crystal  symmetry  functional  result
LiV2SiO6  C2  r²SCAN+U  atomic volume 10.2 A^3/atom
Cs2NiO3  Cmcm, orthorhombic  r²SCAN+U  atomic volume 19.0 A^3/atom
Na2CaH4  Cmmm, orthorhombic  G0W0 with the Bethe-Salpeter equation (from r²SCAN)  calculated optical band gap (G0W0-BSE) 3.22 eV; lowest G₀W₀-BSE excitation energy at Q = 0 3.30 eV; calculated excitonic binding energy entering the optical bandgap 0.58 eV
NaBaV3O9  P-6c2, hexagonal  r²SCAN+rVV10  ΔEf -2.68 eV atom⁻¹